{"compound": "monoclinic UI₃Cl", "space_group": "C2/m", "method": "HSE06", "calculated band gap [eV]": 1.98}
{"compound": "cubic K₂BiIO₆", "space_group": "Fm3̄m", "method": "evGW0@r²SCAN", "calculated band gap [eV]": 2.97}
{"compound": "Be2TeS", "space_group": "I-42d", "method": "HSE06", "calculated band gap [eV]": 2.97}
{"compound": "rhombohedral InNb₄Te₄Se₄", "space_group": "R3m", "method": "HSE06", "calculated band gap [eV]": 0.96}
{"compound": "monoclinic NaMnO₂", "space_group": "P2/c", "method": "AM05", "calculated band gap [eV]": 1.19}
{"compound": "Rb2KPaF8", "space_group": "I-4m2", "method": "HSE06", "calculated band gap [eV]": 6.78}
{"compound": "triclinic Sr₂IrBiO₆", "space_group": "P1̄", "method": "HSE06", "remark": "not the ground state; doubtful", "calculated band gap [eV]": 0.87}
{"compound": "orthorhombic TiRh₆Al₅", "space_group": "Cmmm", "method": "HSE06", "calculated band gap [eV]": 0.00}
{"compound": "P3N5", "space_group": "P21/c", "method": "HSE06", "calculated band gap [eV]": 4.04, "measured": "P3N5 (amorphous): optical gap = 5.1 eV (film, approximate value)"}
{"compound": "orthorhombic W₂VTaS₈", "space_group": "Imm2", "method": "rev-vdW-DF2", "calculated band gap [eV]": 0.00}
{"compound": "rhombohedral Cs₃AuS₂", "space_group": "R3̄c", "method": "HSE06", "calculated band gap [eV]": 3.20}
{"compound": "trigonal CdHg₃Bi₄As₄", "space_group": "P3m1", "method": "r2SCAN", "calculated band gap [eV]": 0.00}